## Na2NiSnF8 (Cmmm)
r2SCAN+U results
calculated band gap: 3.9 eV

## Ni4PSe2 (P-3m1)
r2SCAN+rVV10 results
volume: 15 Å³/atom

## Fe3PtAl4 (P4/mmm)
DFT (r2SCAN) results
nearest neighbours (Fe–Al): 2.51 Å
nearest neighbours (Pt–Al): 2.60 Å

## La2Cu2Si (C2/m)
DFT (r2SCAN) results
plasma frequency: 2.07 eV
rms Fermi velocity: 2.33 ×10⁵ m/s
resistivity times mean free path: 29.2 ×10⁻¹⁶ Ω m²
lowest plasma frequency: 1.77 eV
highest plasma frequency: 2.27 eV
resistivity times mean free path along best axis: 25.3 ×10⁻¹⁶ Ω m²

## Mg2SbS (R-3m)
DFT (r2SCAN) results
nearest neighbours (Mg–S): 2.62 Å
nearest neighbours (Mg–Sb): 2.96 Å

## Sc8MgNi2 (C2/m)
DFT (r2SCAN) results
plasma frequency: 1.51 eV
rms Fermi velocity: 1.65 ×10⁵ m/s
resistivity times mean free path: 39.3 ×10⁻¹⁶ Ω m²
lowest plasma frequency: 0.85 eV
highest plasma frequency: 2.23 eV
resistivity times mean free path along best axis: 19.8 ×10⁻¹⁶ Ω m²

## C8H7KO2S (P21/c), S vacancy
hybrid DFT (HSE06) results
remark: further charges may be stable
transition level above valence band (+2/+1): 1.11 eV
transition level below conduction band (+2/+1): 3.20 eV
transition level above valence band (+1/0): 1.68 eV
transition level below conduction band (+1/0): 2.63 eV

## Sb2OSeS (C2/m), hole carriers
r2SCAN with spin–orbit coupling results
remark: The undoped crystal's own electrons and holes change the coefficient by 10 μV/K or more up to 10¹⁸ per cm³ at 900 K, and the second set's often at heavier doping and lower temperature too. Those values hang on the gap, and on giving electrons and holes the same relaxation time. r2SCAN usually makes a gap too narrow. HSE06 gives these bands a gap of 1.57 eV
highest power factor over relaxation time (300 K): 12 ×10¹⁰ W/(m K² s)
highest power factor over relaxation time (600 K): 24 ×10¹⁰ W/(m K² s)
highest power factor over relaxation time (900 K): 32 ×10¹⁰ W/(m K² s)

## Cd3AsCl3 (Pnma)
r2SCAN+rVV10 results
energy of formation: -1.0 eV/atom

## CoIr2 (Immm), (110) surface
DFT (r2SCAN) results
work function: 5.3 eV

## Na3AlCr2S6 (C2/m)
DFT (r2SCAN) results
mean Bader basin volume (Na): 8.9 Å³
mean Bader basin volume (Al): 4.7 Å³
mean Bader basin volume (Cr): 9.8 Å³
mean Bader basin volume (S): 27.2 Å³

## NbVAl (Imma)
DFT (PBEsol) results
longitudinal speed of sound in a polycrystal: 6.656 km/s
transverse speed of sound in a polycrystal: 3.561 km/s
elastic Debye temperature: 477.6 K

## argutite (GeO2), N_O-Ga_Ge pair
hybrid DFT (HSE06) results
metastable transition level above valence band (+2/+1): 1.13 eV
metastable transition level below conduction band (+2/+1): 2.61 eV
metastable transition level above valence band (+1/0): 1.27 eV
metastable transition level below conduction band (+1/0): 2.47 eV
metastable transition level above valence band (0/-1): 0.60 eV
metastable transition level below conduction band (0/-1): 3.14 eV

## Sc4AuAl3 (P4/mmm)
DFT (r2SCAN) results
reflectance (450 nm): 51 %
reflectance (550 nm): 55 %
reflectance (633 nm): 57 %
reflectance (650 nm): 58 %

## Fr4CdAs2 (R-3m)
r2SCAN+rVV10 shifted to the HSE06 gap results
refractive index at long wavelengths: 2.45
electronic permittivity: 6.02
refractive index at 589 nm: 3.16
birefringence at long wavelengths: 0.300
birefringence at 589 nm: 0.594
onset of direct absorption at 1 per μm: 1.74 eV

## Lu3IrO7 (P21/m)
hybrid DFT (HSE06) results
sizes of the largest moments within atomic spheres (Ir): 0.88 μB
sizes of the largest moments within atomic spheres (O): 0.20 μB

## Ca3NbVO8 (Cm)
DFT (r2SCAN) results
remark: doubtful: the cell and its end members may not have kept one structure
energy of mixing from Ca3V2O8 and Ca3Nb2O8 in the C2/m structure: 12.62 meV/atom

## Sc3NiSi3 (C2/m)
DFT (r2SCAN) results
density: 3.96 g/cm³
energy above competing phases: -1 meV/atom
cohesive energy: 5.27 eV/atom
states at Fermi level: 0.47 per eV per atom

## CaMg4Ag (Pmma), (001) face, outermost layer Ca, subsurface 2 Mg
DFT (r2SCAN) results
outer atoms move out from slab middle (Ca): -0.16 Å

## La8CuZn2 (C2/m)
DFT (r2SCAN) results
resistivity times mean free path along worst axis: 36.6 ×10⁻¹⁶ Ω m²

## PdNiCu2 (R-3m), (10-10) surface, 5.2 Å film
HISS results
calculated band gap: 0.0 eV

## Ag2ZnGeS4 (Pmn21)
DFT (r2SCAN) results
vibrational free energy (50 K): 34 meV/atom
vibrational free energy (100 K): 29 meV/atom
vibrational free energy (200 K): 8 meV/atom
vibrational free energy (298 K): -23 meV/atom
vibrational free energy (600 K): -161 meV/atom
vibrational free energy (1000 K): -402 meV/atom

## wurtzite-stannite Cu2MgSiSe4, point defect Si_Mg, in the growth limit that most favours this defect
r2SCAN with HSE06 band edges results
formation energy with Fermi level at valence band top (charge +2): 0.58 eV
formation energy with Fermi level at valence band top (charge +1): 1.18 eV
formation energy with Fermi level at valence band top (charge 0): 1.99 eV
formation energy with Fermi level at valence band top (charge -1): 3.82 eV
formation energy with Fermi level at valence band top (charge -2): 6.11 eV

## Pr2Zn17 (P63/mmc)
DFT (r2SCAN) results
plasma frequency: 3.87 eV
rms Fermi velocity: 6.39 ×10⁵ m/s
resistivity times mean free path: 22.5 ×10⁻¹⁶ Ω m²
lowest plasma frequency: 3.79 eV
highest plasma frequency: 4.04 eV
resistivity times mean free path along best axis: 20.8 ×10⁻¹⁶ Ω m²

## YMnW2O8 (P1)
hybrid DFT (HSE06) results
sizes of the largest moments within atomic spheres (Mn): 4.09 μB
sizes of the largest moments within atomic spheres (W): 0.33 μB

## K2CaTiS4 (P2/m)
hybrid DFT (HSE06) results
lowest optical phonon at the zone centre (negative if imaginary): -127.0 cm⁻¹

## CaMgBiBr (R-3m), in the CaMgBiI lattice
PET-MAD-S 1.6+D3(BJ) (machine-learned potential) results
remark: without LO-TO splitting
top optical phonon: 236 cm-1

## Mn2P2O7 (P21/c)
hybrid DFT (HSE06) results
calculated band gap: 4.7 eV

## TiZr2SSe5 (P3m1), in the TiPt2SSe5 lattice
DFT-LDA results
density of states within about 0.2 eV of the Fermi level: 0.229 states/eV per atom

## V4N2PAs (P-6m2), (11-20) face, film 7.5 angstroms in thickness
HSEsol results
density of states within about 0.2 eV of the Fermi level: 0.328 states/eV per atom

## Y2Ni3PdGe4 (P-4m2)
DFT (r2SCAN) results
permittivity at 633 nm (ε1): -4.1
permittivity at 633 nm (ε2): 13

## AgInGeO4 (I-4)
DFT (r2SCAN) results
remark: without LO-TO splitting
top optical phonon: 794 cm-1